Simulation summary

compound; space group; theory; remark; result
Pd2GaAl; P2_1; r²SCAN; -; "elastic shear modulus 64.2 GPa; elastic modulus 170 GPa; Poisson's ratio ν 0.32; crystal density 8.84 g cm⁻³; K 159 GPa; universal anisotropic index 0.03"
Ag8Se6S; Pm-3; r2SCAN + SOC; -; "valence-band spin-splitting energy 0.00 meV; valence-band spin-splitting coefficient α 0.00 eV Å; magnitude of the conduction-band spin splitting 0.00 meV; conduction-band spin-splitting coefficient α 0.00 eV Å"
Y6Rh5Cu; Cmmm; r²SCAN; -; "free-carrier plasma frequency 4.14 eV; Fermi velocity vF (rms) 5.00 ×10⁵ m/s; bulk resistivity × electron mean free path 15.7 ×10⁻¹⁶ Ω m²; ωp,min 3.85 eV; largest principal value of ωp 4.39 eV; ρ × λ (best axis) 14.4 ×10⁻¹⁶ Ω m²"
Ni(001)–polar orthorhombic hafnia-structured HfO2(110) interface; -; r2SCAN+rVV10; this method failed a lab check: a work of adhesion's change between two substrates; "separation work 2.14 J m-2; effective work of adhesion min(W_sep, 2γ_metal) 2.14 J m-2; equilibrium wetting angle θeq 105 °"
Sc2Rh4TlAl; P4/mmm; MACE-MPA-0 (machine-learned potential); -; "elastic stiffness coefficient c44 90.54 GPa; Poisson's ratio from the Hill-averaged bulk and shear moduli 0.325; longitudinal wave speed cL in a polycrystal 5.036 km/s; transverse wave speed cT in a polycrystalline solid 2.565 km/s; Debye temperature (elastic) 338.6 K"
YGeSb; Cmcm; r²SCAN; -; "elastic shear modulus 47.1 GPa; elastic modulus 116 GPa; Poisson's ratio ν 0.24; crystal density 6.49 g cm⁻³; K 72.0 GPa; universal anisotropic index 0.22"
Ta2FeCo; Amm2; r²SCAN; -; "volume-normalised absorption cross-section of a small spherical particle in water over 400–700 nm 9.2 μm²/μm³; volume-normalised absorption cross-section of a small spherical particle in water over 700–1350 nm 3.7 μm²/μm³"
Sc2RuIr; Fm-3m; r²SCAN; -; electron-phonon resistivity at 300 K 4 μΩ-cm